Computed values

LaYMg₆ in P6̄m2, no. 187 by r²SCAN -> formation energy relative to the convex hull 40 meV per atom, atomisation energy per atom 2.37 eV/atom, Fermi-level density of states 0.85 per eV per atom, unrenormalised electronic heat capacity coefficient 16.00 mJ/(mol K²), mass density 2.96 g/cm3
Ca₂AuSb in P4/mmm, no. 123 by r²SCAN+rVV10 -> formation energy relative to the convex hull 117 meV per atom, atomisation energy per atom 3.70 eV/atom, Fermi-level density of states 0.27 per eV per atom, unrenormalised electronic heat capacity coefficient 2.60 mJ/(mol K²), mass density 6.45 g/cm3, formation energy E_f calculated with spin–orbit coupling (SOC) -0.927 eV/atom
MnVO₃-II by r²SCAN -> formation energy relative to the convex hull 51 meV per atom, atomisation energy per atom 5.64 eV/atom, Fermi-level density of states 0.26 per eV per atom, unrenormalised electronic heat capacity coefficient 3.05 mJ/(mol K²), mass density 5.21 g/cm3
Ni₂V₈O₁₅ in C2/c, no. 15 by r²SCAN+U -> formation energy relative to the convex hull 19 meV per atom, Fermi-level density of states 0.14 per eV per atom, unrenormalised electronic heat capacity coefficient 8.0 mJ/(mol K²), mass density 5.10 g/cm3
LaYCuZn in F-43m by r²SCAN -> formation energy relative to the convex hull 59 meV per atom, atomisation energy per atom 3.58 eV/atom, Fermi-level density of states 0.66 per eV per atom, unrenormalised electronic heat capacity coefficient 6.20 mJ/(mol K²), mass density 6.26 g/cm3
ZrZnGe₂ in P4/nmm, no. 129 by r²SCAN -> formation energy relative to the convex hull 5 meV per atom, atomisation energy per atom 4.20 eV/atom, Fermi-level density of states 0.14 per eV per atom, unrenormalised electronic heat capacity coefficient 1.28 mJ/(mol K²), mass density 7.28 g/cm3
Sc₃Zn₂Sn in Cmmm, no. 65 by r²SCAN -> formation energy relative to the convex hull 91 meV per atom, atomisation energy per atom 3.52 eV/atom, Fermi-level density of states 0.56 per eV per atom, unrenormalised electronic heat capacity coefficient 7.86 mJ/(mol K²), mass density 5.37 g/cm3, formation energy E_f calculated with spin–orbit coupling (SOC) -0.471 eV/atom
La₂GeS in R3̄m, no. 166 by r²SCAN+rVV10 -> formation energy relative to the convex hull 37 meV per atom, atomisation energy per atom 5.62 eV/atom, Fermi-level density of states 0.23 per eV per atom, unrenormalised electronic heat capacity coefficient 2.12 mJ/(mol K²), mass density 5.63 g/cm3
Mo₂Ni₃Ge in P6₃/mmc, no. 194 by r²SCAN -> formation energy relative to the convex hull 0.0 meV per atom, atomisation energy per atom 5.03 eV/atom, Fermi-level density of states 0.69 per eV per atom, unrenormalised electronic heat capacity coefficient 9.72 mJ/(mol K²), mass density 9.81 g/cm3
LaNbAsO in P4/nmm by r²SCAN -> formation energy relative to the convex hull 2 meV per atom, atomisation energy per atom 6.15 eV/atom, Fermi-level density of states 0.32 per eV per atom, unrenormalised electronic heat capacity coefficient 3.00 mJ/(mol K²), mass density 6.82 g/cm3
LaScP in I4/mmm by r²SCAN -> formation energy relative to the convex hull 39 meV per atom, atomisation energy per atom 4.96 eV/atom, Fermi-level density of states 0.82 per eV per atom, unrenormalised electronic heat capacity coefficient 5.76 mJ/(mol K²), mass density 5.00 g/cm3
BaSrPt₂As₂ in P3̄m1, no. 164 by r²SCAN+rVV10 -> formation energy relative to the convex hull 23 meV per atom, atomisation energy per atom 4.88 eV/atom, Fermi-level density of states 0.71 per eV per atom, unrenormalised electronic heat capacity coefficient 10.02 mJ/(mol K²), mass density 8.66 g/cm3, formation energy E_f calculated with spin–orbit coupling (SOC) -1.098 eV/atom
KTaSe₃ in P6₃mc, no. 186 by r²SCAN+rVV10 -> formation energy relative to the convex hull 21 meV per atom, atomisation energy per atom 4.55 eV/atom, Fermi-level density of states 0.12 per eV per atom, unrenormalised electronic heat capacity coefficient 1.40 mJ/(mol K²), mass density 5.49 g/cm3, formation energy E_f calculated with spin–orbit coupling (SOC) -1.079 eV/atom
LiCa₂AlSi₂ in Ibam, no. 72 by r²SCAN -> formation energy relative to the convex hull 0.0 meV per atom, atomisation energy per atom 3.62 eV/atom, Fermi-level density of states 0.08 per eV per atom, unrenormalised electronic heat capacity coefficient 1.08 mJ/(mol K²), mass density 2.22 g/cm3
La₅PtIn₂ in Pbam, no. 55 by r²SCAN -> formation energy relative to the convex hull 23 meV per atom, atomisation energy per atom 4.45 eV/atom, Fermi-level density of states 1.03 per eV per atom, unrenormalised electronic heat capacity coefficient 19.52 mJ/(mol K²), mass density 7.13 g/cm3, formation energy E_f calculated with spin–orbit coupling (SOC) -0.682 eV/atom
Pd₂Bi₂Te in Cmc2₁, no. 36 by r²SCAN -> formation energy relative to the convex hull 88 meV per atom, atomisation energy per atom 3.25 eV/atom, Fermi-level density of states 0.39 per eV per atom, unrenormalised electronic heat capacity coefficient 4.60 mJ/(mol K²), mass density 10.57 g/cm3, formation energy E_f calculated with spin–orbit coupling (SOC) -0.206 eV/atom
SrIrIn₃Ga in Pmma, no. 51 by r²SCAN -> formation energy relative to the convex hull 0.0 meV per atom, atomisation energy per atom 3.70 eV/atom, Fermi-level density of states 0.29 per eV per atom, unrenormalised electronic heat capacity coefficient 4.08 mJ/(mol K²), mass density 8.41 g/cm3, formation energy E_f calculated with spin–orbit coupling (SOC) -0.539 eV/atom
BaAu₂SiTe₄ in I4̄2m, no. 121 by r²SCAN+rVV10 -> formation energy relative to the convex hull 115 meV per atom, atomisation energy per atom 3.59 eV/atom, Fermi-level density of states 0.05 per eV per atom, unrenormalised electronic heat capacity coefficient 1.04 mJ/(mol K²), mass density 7.19 g/cm3, formation energy E_f calculated with spin–orbit coupling (SOC) -0.484 eV/atom
NbMoSi in Pnma, no. 62 by r²SCAN -> formation energy relative to the convex hull 56 meV per atom, atomisation energy per atom 6.11 eV/atom, Fermi-level density of states 0.67 per eV per atom, unrenormalised electronic heat capacity coefficient 4.74 mJ/(mol K²), mass density 7.76 g/cm3
NiCu₁₄Si in Amm2, no. 38 by r²SCAN -> formation energy relative to the convex hull 31 meV per atom, atomisation energy per atom 4.02 eV/atom, Fermi-level density of states 0.32 per eV per atom, unrenormalised electronic heat capacity coefficient 12.2 mJ/(mol K²), mass density 8.91 g/cm3
CaZn₂AlSi in Imm2, no. 44 by r²SCAN -> formation energy relative to the convex hull 0.0 meV per atom, atomisation energy per atom 3.03 eV/atom, Fermi-level density of states 0.20 per eV per atom, unrenormalised electronic heat capacity coefficient 2.30 mJ/(mol K²), mass density 4.12 g/cm3
TiNbMoAl in F4̄3m, no. 216 by r²SCAN -> formation energy relative to the convex hull 47 meV per atom, atomisation energy per atom 5.37 eV/atom, Fermi-level density of states 0.13 per eV per atom, unrenormalised electronic heat capacity coefficient 1.28 mJ/(mol K²), mass density 6.70 g/cm3; vs experiment: TiNbMoAl (bcc, Im-3m): density 6.5 g/cm³
Sr3Pd2Bi4 in C2/m by r²SCAN+rVV10 -> formation energy relative to the convex hull 62 meV per atom, atomisation energy per atom 3.52 eV/atom, Fermi-level density of states 0.21 per eV per atom, unrenormalised electronic heat capacity coefficient 4.50 mJ/(mol K²), mass density 7.88 g/cm3, formation energy E_f calculated with spin–orbit coupling (SOC) -0.731 eV/atom
FePdPtZn in I4̄m2, no. 119 by r²SCAN -> formation energy relative to the convex hull 44 meV per atom, atomisation energy per atom 4.40 eV/atom, Fermi-level density of states 0.33 per eV per atom, unrenormalised electronic heat capacity coefficient 3.08 mJ/(mol K²), mass density 12.54 g/cm3, formation energy E_f calculated with spin–orbit coupling (SOC) -0.411 eV/atom